Compound  Symmetry  Theory  Colour CIELAB (L*)  Colour CIELAB (a*)  Colour CIELAB (b*)  Colour CIELAB (C*)
Bi₂CuHf₆  No. 189  DFT (r2SCAN)  75  -1  3  3
Ir₅Zn  No. 123  DFT (r2SCAN)  87  -2  1  2
IrPt₂Rh  No. 129  DFT (r2SCAN)  91  -1  2  2
Ca2MgAl3  R-3m  DFT (r2SCAN)  81  5  1  5
Al₄Ca₂CuPd₃  No. 115  DFT (r2SCAN)  88  -3  4  5
AlCa₂OSr  No. 123  DFT (r2SCAN)  67  -3  -2  4
YSc2SnN  P4/mmm  DFT (r2SCAN)  64  7  -6  10
Ba4MgIn2  R-3m  DFT (r2SCAN)  77  -5  1  5
Ce₂SnZn₅  No. 63  DFT (r2SCAN)  76  2  3  4
Cu₅GePd₆  No. 65  DFT (r2SCAN)  82  1  7  7
Rh₅W₄Zn  No. 123  DFT (r2SCAN)  83  -1  1  2
Y4PSe3  I4/mmm  DFT (r2SCAN)  56  40  26  48